Task: estimate the r2SCAN result for TiNbAl4 (F-43m, cubic).
Answer: K0 137 GPa

Task: estimate the r2SCAN result for CaScPt2Ga (I-4m2, tetragonal) (remark: metallic, and in good metals electrons carry most of the heat).
Answer: ratio of bulk to shear moduli (K/G) 3.96, longitudinal sound velocity 3.94 km s⁻¹, transverse acoustic velocity 1.71 km s⁻¹, average sound speed v_avg 1.94 km s⁻¹, Debye temp. 211 K and κL,min 0.55 W/m-K

Task: estimate the r2SCAN+rVV10 result for PuAs (Fm-3m).
Answer: ħω_p (intraband, unscreened) 1.70 eV, lowest bulk plasmon energy 12.22 eV, opaque-surface solar absorptance α_sol 62 %, T_lum (film thickness 10 nm) 40 % and average interband ε₂ between 800 and 2500 nm 16

Task: estimate the r2SCAN result for Ti10CuSn6 (P-31m).
Answer: average Bader volume of Ti 12.7 Å³, average Bader volume of Cu 20.2 Å³ and average Bader volume of Sn 28.0 Å³

Q: What does r2SCAN give for rock salt AlN?
A: The crystal density is 4.135 g/cm³, the mean nearest-neighbour (NN) spacing is 2.019 Å, the lattice parameter a is 4.038 Å and the closest interatomic contact involving aluminum is 2.019 Å.
In experiments on AlN (Fm-3m), a = 4.045 Å (rock-salt (B1), X-ray powder diffraction). In experiments on AlN (hexagonal, P63mc), the density is 3.26 g/cm³ (theoretical).

Q: What does r2SCAN give for Nb2NiPd9 (P4/mmm, tetragonal)?
A: The mean atoms-in-molecules (AIM) charge on Nb is 1.53 e, the mean atoms-in-molecules (AIM) charge on Ni is 0.33 e and the mean atoms-in-molecules (AIM) charge on Pd is -0.38 e.

Task: estimate the HSE06 result for RbNa2CuS2 (I4/mmm, tetragonal).
Answer: calculated bandgap 3.13 eV

Q: What does r2SCAN shifted to the HSE06 gap give for RbAgRuF6 (P312, trigonal)?
A: The refractive index extrapolated to infinite wavelength is 1.55, the ε∞ is 2.40, the 589 nm refractive index is 1.60, the Δn(λ → ∞) is 0.072, the birefringence at a wavelength of 589 nm is 0.122 and the direct absorption onset at α = 1 μm⁻¹ is 2.40 eV.

Q: What does r2SCAN give for Na3Tb2DyS6 (C2/m, monoclinic)?
A: The average volume per atom is 22.7 Å³ per atom.

Task: estimate the HSE06 result for a randomly mixed alloy of In0.5Sc1.5Si2O7 (C2/m, monoclinic).
Answer: calculated band gap with SOC 5.98 eV and calculated band gap bowing parameter 1.67 eV

Task: estimate the r2SCAN result for the (0001) surface of Mn4FeGa3 (P-31m).
Answer: electron work function 3.80 eV

Q: What does r2SCAN+rVV10 give for C26H18F8N4O8 (P-1, triclinic)?
A: The electron effective mass for density of states calculations is 7.2 m₀, the conduction band effective density of states Nc at 300 K is 4.9e+20 cm⁻³, the gap to the next-higher conduction band is 0.08 eV, the effective mass of a hole (m*h) is 14 m₀, the valence-band density-of-states effective mass is 12 m₀ and the effective DOS Nv (T = 300 K) is 1e+21 cm⁻³.